First-principles data

DFT (LDA) run on CaCu5-type LaNi₅ finished: net moment = 0.05 μB/atom
hybrid DFT (HSE06) run on rhombohedral Sc₂Ru₃Co [R3̄m, #166], uniaxial strain ∥ [0001]: +2%, transverse dimensions constant finished: net moment = 0.11 μB/atom